TiNbNi2Zn2 (P-3m1) was studied in r2SCAN+rVV10, where its volume equals 13.2 Å³ per atom. Cu2CdGeSSe3 (Cm) (at 2 GPa) was studied in GGA-PBEsol (remark: without LO-TO splitting), where its highest zone-center phonon equals 349 cm⁻¹. cubic Pt (100)/tetragonal LaOBr (001) was studied in r2SCAN+rVV10, where its shortest distance across equals 2.60 Å and its interface dipole equals 1.20 eV. Within r2SCAN+rVV10, Cs4CrSnBr12 (R-3m) is found to have a density of states within about 0.4 eV of the Fermi level of 0.883 states/eV per atom, a spin polarisation near the Fermi level of 24.83 % and a largest spin moment on one atom of 2.568 μB. Within r2SCAN+rVV10, C₈H₁₀Li₄O₁₃ (No. 20) is found to have a bulk over shear modulus of 2.24, a longitudinal sound speed of 5.48 km/s, a transverse sound speed of 2.90 km/s, a mean sound speed of 3.24 km/s, a Debye temperature of 465 K and a minimum lattice thermal conductivity of 1.5 W/(m K). Within r2SCAN+rVV10, cubic SrS (100)/trigonal Hf₂N₂S (0001) is found to have a work of separation of 0.738 J/m², a shortest distance across of 2.68 Å and an interface dipole of -1.92 eV. Within r2SCAN+rVV10, indium(III) bromide (InBr₃) (No. 148) is found to have a nearest neighbours (In–Br) of 2.69 Å. NbTiHf₂O (No. 123) was studied in r²SCAN, where its shear modulus equals 72.9 GPa, its Young's modulus equals 190 GPa, its Poisson ratio equals 0.31, its density equals 10.4 g/cm³ and its hydrostatic bulk modulus equals 163 GPa.